According to r²SCAN+D4, 1T-SnSe2 (space group P-3m1) has a unit cell volume of 79.77 Å³ and a number of formula units Z of 1.

At the r2SCAN level, Ru2TiSc (space group P4/mmm) shows a unit cell volume of 61.00 Å³, a number of atoms in the cell of 4 and a volume per atom of 15.25 Å³.